Calculated properties

At the r2SCAN shifted to the HSE06 gap level, K₂GeO₂S [C2/m] shows a refractive index at 589 nm (along b) of 1.68, a refractive index at 589 nm (nearly perpendicular to the ab plane) of 1.73 and a refractive index at 589 nm (at 6° from a) of 1.87.